Simulation summary

Calculations on NbSe2Br2 in C2/m (at 300 K) with r²SCAN+rVV10 yield a lattice thermal conductivity κ$_L$ in the a direction of 3.9 W/(m·K), a lattice thermal conductivity κ$_l$ in the b direction of 6.1 W/(m·K) and a lattice part of the thermal conductivity along c of 1.2 W/(m·K).
Calculations on VSiO3 in C2/c (at 300 K) with r²SCAN+U yield a lattice thermal conductivity κ$_L$ in the a direction of 18 W/(m·K), a lattice thermal conductivity κ$_l$ in the b direction of 17 W/(m·K) and a lattice part of the thermal conductivity along c of 24 W/(m·K).
With DFT (r2SCAN), we obtain for BBeLiO$_3$ in P$\bar{1}$, triclinic (300 K) a κ$_{ph}$ of 21 W/(m·K), a lattice thermal conductivity without isotope scattering of 21 W/(m·K), a lattice thermal conductivity at a grain size of 100 nm of 12 W/(m·K), a lattice contribution to the thermal diffusivity of 7.5 mm²/s, a volumetric specific heat at constant volume of 2.76 MJ/(m³ K) and a specific-heat-weighted anharmonic phonon linewidth in percent of frequency of 1.2.
With DFT (r2SCAN), we obtain for Mg$_2$N$_4$SiTi in Pmn2$_1$, orthorhombic (300 K) a lattice thermal conductivity κ$_L$ in the a direction of 54 W/(m·K), a lattice thermal conductivity κ$_l$ in the b direction of 43 W/(m·K) and a lattice part of the thermal conductivity along c of 55 W/(m·K).
Calculations on HgMgSe$_2$ in Cm, monoclinic (300 K) with r²SCAN+rVV10 yield a lattice thermal conductivity κ$_L$ in the a direction of 1.2 W/(m·K), a lattice thermal conductivity κ$_l$ in the b direction of 1.0 W/(m·K) and a lattice part of the thermal conductivity along c of 1.1 W/(m·K).
Calculations on Ga$_2$Se$_4$Te in I4/m, tetragonal (600 K) with r²SCAN+rVV10 yield a κ$_{ph}$ of 2.2 W/(m·K), a lattice thermal conductivity without isotope scattering of 2.3 W/(m·K), a lattice thermal conductivity at a grain size of 100 nm of 1.6 W/(m·K), a lattice contribution to the thermal diffusivity of 1.4 mm²/s, a volumetric specific heat at constant volume of 1.59 MJ/(m³ K) and a specific-heat-weighted anharmonic phonon linewidth in percent of frequency of 2.8.
With r²SCAN+U, we obtain for Ba$_3$FeO$_7$Sb in I4mm, tetragonal (600 K) a κ$_{ph}$ of 2.7 W/(m·K), a lattice thermal conductivity without isotope scattering of 2.7 W/(m·K), a lattice thermal conductivity at a grain size of 100 nm of 2.2 W/(m·K), a lattice contribution to the thermal diffusivity of 1.0 mm²/s, a volumetric specific heat at constant volume of 2.61 MJ/(m³ K) and a specific-heat-weighted anharmonic phonon linewidth in percent of frequency of 5.8.
With DFT (r2SCAN), we obtain for MgO$_3$Pt in R3c, rhombohedral (300 K) a κ$_{ph}$ of 40 W/(m·K), a lattice thermal conductivity without isotope scattering of 41 W/(m·K), a lattice thermal conductivity at a grain size of 100 nm of 17 W/(m·K), a lattice contribution to the thermal diffusivity of 14 mm²/s, a volumetric specific heat at constant volume of 2.85 MJ/(m³ K) and a specific-heat-weighted anharmonic phonon linewidth in percent of frequency of 0.58.
With DFT (r2SCAN), we obtain for AuCuGa$_2$O$_4$ in P$\bar{6}$m2, hexagonal (600 K) a κ$_{ph}$ of 8.7 W/(m·K), a lattice thermal conductivity without isotope scattering of 8.7 W/(m·K), a lattice thermal conductivity at a grain size of 100 nm of 5.7 W/(m·K), a lattice contribution to the thermal diffusivity of 2.6 mm²/s, a volumetric specific heat at constant volume of 3.37 MJ/(m³ K) and a specific-heat-weighted anharmonic phonon linewidth in percent of frequency of 4.3.
Calculations on Ca2VO3 in Immm (at 300 K) with r²SCAN+U yield a lattice thermal conductivity κ$_L$ in the a direction of 27 W/(m·K), a lattice thermal conductivity κ$_l$ in the b direction of 24 W/(m·K) and a lattice part of the thermal conductivity along c of 22 W/(m·K).
With DFT (r2SCAN), we obtain for Mn3Al10 in P63/mmc (at 600 K) (remark: metallic, and in good metals electrons carry most of the heat; the lattice part leaves out scattering by electrons, so may be too high) a lattice thermal conductivity κ$_L$ in the a direction of 3.0 W/(m·K), a lattice thermal conductivity κ$_l$ in the b direction of 3.0 W/(m·K) and a lattice part of the thermal conductivity along c of 3.0 W/(m·K).
Calculations on Cu$_2$FeS$_8$Sn$_3$ in R$\bar{3}$m, rhombohedral (600 K) with DFT (r2SCAN) yield a lattice thermal conductivity κ$_L$ in the a direction of 2.0 W/(m·K), a lattice thermal conductivity κ$_l$ in the b direction of 2.0 W/(m·K) and a lattice part of the thermal conductivity along c of 1.2 W/(m·K).
With DFT (r2SCAN), we obtain for zinc-blende MgS (600 K) a κ$_{ph}$ of 19 W/(m·K), a lattice thermal conductivity without isotope scattering of 19 W/(m·K), a lattice thermal conductivity at a grain size of 100 nm of 12 W/(m·K), a lattice contribution to the thermal diffusivity of 11 mm²/s, a volumetric specific heat at constant volume of 1.76 MJ/(m³ K) and a specific-heat-weighted anharmonic phonon linewidth in percent of frequency of 2.0.
With DFT (r2SCAN), we obtain for CaS$_3$Sn in R$\bar{3}$, rhombohedral (300 K) a lattice thermal conductivity κ$_L$ in the a direction of 3.9 W/(m·K), a lattice thermal conductivity κ$_l$ in the b direction of 3.9 W/(m·K) and a lattice part of the thermal conductivity along c of 3.4 W/(m·K).
Calculations on CrSbSe$_3$ in Pnma, orthorhombic (300 K) with r²SCAN+rVV10 yield a lattice thermal conductivity κ$_L$ in the a direction of 1.4 W/(m·K), a lattice thermal conductivity κ$_l$ in the b direction of 4.6 W/(m·K) and a lattice part of the thermal conductivity along c of 0.96 W/(m·K).
Calculations on VPt3 in Pm-3m (at 600 K) with DFT (r2SCAN) (remark: metallic, and in good metals electrons carry most of the heat; by PBEsol, their part is 46 W/(m K) at 300 K; the lattice part leaves out scattering by electrons, so may be too high) yield a κ$_{ph}$ of 3.0 W/(m·K), a lattice thermal conductivity without isotope scattering of 3.0 W/(m·K), a lattice thermal conductivity at a grain size of 100 nm of 2.5 W/(m·K), a lattice contribution to the thermal diffusivity of 1.1 mm²/s, a volumetric specific heat at constant volume of 2.77 MJ/(m³ K) and a specific-heat-weighted anharmonic phonon linewidth in percent of frequency of 2.8.
Calculations on hexagonal BaBr$_2$ (300 K) with r²SCAN+rVV10 yield a κ$_{ph}$ of 0.60 W/(m·K), a lattice thermal conductivity without isotope scattering of 0.60 W/(m·K), a lattice thermal conductivity at a grain size of 100 nm of 0.54 W/(m·K), a lattice contribution to the thermal diffusivity of 0.49 mm²/s, a volumetric specific heat at constant volume of 1.22 MJ/(m³ K) and a specific-heat-weighted anharmonic phonon linewidth in percent of frequency of 5.4.
With r²SCAN+rVV10, we obtain for SrIn2Se4 in Cccm (at 600 K) a lattice thermal conductivity κ$_L$ in the a direction of 1.3 W/(m·K), a lattice thermal conductivity κ$_l$ in the b direction of 0.70 W/(m·K) and a lattice part of the thermal conductivity along c of 0.75 W/(m·K).
With DFT (r2SCAN), we obtain for HfO$_4$Sn in I$\bar{4}$m2, tetragonal (600 K) a κ$_{ph}$ of 9.4 W/(m·K), a lattice thermal conductivity without isotope scattering of 9.4 W/(m·K), a lattice thermal conductivity at a grain size of 100 nm of 7.1 W/(m·K), a lattice contribution to the thermal diffusivity of 3.4 mm²/s, a volumetric specific heat at constant volume of 2.75 MJ/(m³ K) and a specific-heat-weighted anharmonic phonon linewidth in percent of frequency of 2.6.
With r²SCAN+rVV10, we obtain for GaSbSe$_5$Sr$_2$ in Cmc2$_1$, orthorhombic (600 K) a lattice thermal conductivity κ$_L$ in the a direction of 1.1 W/(m·K), a lattice thermal conductivity κ$_l$ in the b direction of 0.44 W/(m·K) and a lattice part of the thermal conductivity along c of 0.51 W/(m·K).
Calculations on GeMnO$_6$Te in P312, trigonal (300 K) with r²SCAN+U yield a κ$_{ph}$ of 11 W/(m·K), a lattice thermal conductivity without isotope scattering of 11 W/(m·K), a lattice thermal conductivity at a grain size of 100 nm of 6.9 W/(m·K), a lattice contribution to the thermal diffusivity of 4.0 mm²/s, a volumetric specific heat at constant volume of 2.62 MJ/(m³ K) and a specific-heat-weighted anharmonic phonon linewidth in percent of frequency of 1.2.
With r²SCAN+rVV10, we obtain for As$_2$Ba$_2$Mg in Cmc2$_1$, orthorhombic (300 K) a κ$_{ph}$ of 2.1 W/(m·K), a lattice thermal conductivity without isotope scattering of 2.1 W/(m·K), a lattice thermal conductivity at a grain size of 100 nm of 1.4 W/(m·K), a lattice contribution to the thermal diffusivity of 1.7 mm²/s, a volumetric specific heat at constant volume of 1.24 MJ/(m³ K) and a specific-heat-weighted anharmonic phonon linewidth in percent of frequency of 1.7.
With DFT (r2SCAN), we obtain for carlfriesite (CaO$_8$Te$_3$) (300 K) a κ$_{ph}$ of 4.1 W/(m·K), a lattice thermal conductivity without isotope scattering of 4.1 W/(m·K), a lattice thermal conductivity at a grain size of 100 nm of 2.9 W/(m·K), a lattice contribution to the thermal diffusivity of 1.7 mm²/s, a volumetric specific heat at constant volume of 2.35 MJ/(m³ K) and a specific-heat-weighted anharmonic phonon linewidth in percent of frequency of 1.7.
Calculations on AlLa$_2$O$_6$Sc in P2$_1$/c, monoclinic (300 K) with DFT (r2SCAN) yield a κ$_{ph}$ of 4.8 W/(m·K), a lattice thermal conductivity without isotope scattering of 4.8 W/(m·K), a lattice thermal conductivity at a grain size of 100 nm of 3.4 W/(m·K), a lattice contribution to the thermal diffusivity of 1.8 mm²/s, a volumetric specific heat at constant volume of 2.68 MJ/(m³ K) and a specific-heat-weighted anharmonic phonon linewidth in percent of frequency of 2.4.
Calculations on Zn2Si2SbAs3 in C2 (at 300 K) with DFT (r2SCAN) yield a κ$_{ph}$ of 17 W/(m·K), a lattice thermal conductivity without isotope scattering of 17 W/(m·K), a lattice thermal conductivity at a grain size of 100 nm of 6.2 W/(m·K), a lattice contribution to the thermal diffusivity of 10 mm²/s, a volumetric specific heat at constant volume of 1.64 MJ/(m³ K) and a specific-heat-weighted anharmonic phonon linewidth in percent of frequency of 0.53.
With DFT (r2SCAN), we obtain for Y6IrO12 in R-3 (at 600 K) a κ$_{ph}$ of 2.9 W/(m·K), a lattice thermal conductivity without isotope scattering of 2.9 W/(m·K), a lattice thermal conductivity at a grain size of 100 nm of 2.3 W/(m·K), a lattice contribution to the thermal diffusivity of 1.0 mm²/s, a volumetric specific heat at constant volume of 2.88 MJ/(m³ K) and a specific-heat-weighted anharmonic phonon linewidth in percent of frequency of 4.5.
Calculations on Na2PdF4 in P21/c (at 300 K) with DFT (r2SCAN) yield a κ$_{ph}$ of 2.5 W/(m·K), a lattice thermal conductivity without isotope scattering of 2.5 W/(m·K), a lattice thermal conductivity at a grain size of 100 nm of 2.0 W/(m·K), a lattice contribution to the thermal diffusivity of 0.93 mm²/s, a volumetric specific heat at constant volume of 2.69 MJ/(m³ K) and a specific-heat-weighted anharmonic phonon linewidth in percent of frequency of 5.8.
Calculations on PtP2O7 in P21/c (at 600 K) with DFT (r2SCAN) yield a lattice thermal conductivity κ$_L$ in the a direction of 3.2 W/(m·K), a lattice thermal conductivity κ$_l$ in the b direction of 3.1 W/(m·K) and a lattice part of the thermal conductivity along c of 4.4 W/(m·K).
With r²SCAN+rVV10, we obtain for RbS$_8$Sn$_4$ in C2/m, monoclinic (600 K) (remark: metallic, and in good metals electrons carry most of the heat; the lattice part leaves out scattering by electrons, so may be too high) a lattice thermal conductivity κ$_L$ in the a direction of 1.6 W/(m·K), a lattice thermal conductivity κ$_l$ in the b direction of 1.6 W/(m·K) and a lattice part of the thermal conductivity along c of 0.74 W/(m·K).
Calculations on ZnCo2F6 in P-31m (at 300 K) with r²SCAN+U yield a κ$_{ph}$ of 6.2 W/(m·K), a lattice thermal conductivity without isotope scattering of 6.2 W/(m·K), a lattice thermal conductivity at a grain size of 100 nm of 4.7 W/(m·K), a lattice contribution to the thermal diffusivity of 2.0 mm²/s, a volumetric specific heat at constant volume of 3.13 MJ/(m³ K) and a specific-heat-weighted anharmonic phonon linewidth in percent of frequency of 2.6.
Calculations on ilmenite NaO$_3$Sb in R$\bar{3}$, rhombohedral (600 K) with DFT (r2SCAN) yield a lattice thermal conductivity κ$_L$ in the a direction of 5.5 W/(m·K), a lattice thermal conductivity κ$_l$ in the b direction of 5.5 W/(m·K) and a lattice part of the thermal conductivity along c of 1.6 W/(m·K).
Calculations on zhangpeishanite (BaClF) (600 K) with DFT (r2SCAN) yield a κ$_{ph}$ of 1.4 W/(m·K), a lattice thermal conductivity without isotope scattering of 1.4 W/(m·K), a lattice thermal conductivity at a grain size of 100 nm of 1.2 W/(m·K), a lattice contribution to the thermal diffusivity of 0.82 mm²/s, a volumetric specific heat at constant volume of 1.74 MJ/(m³ K) and a specific-heat-weighted anharmonic phonon linewidth in percent of frequency of 6.2.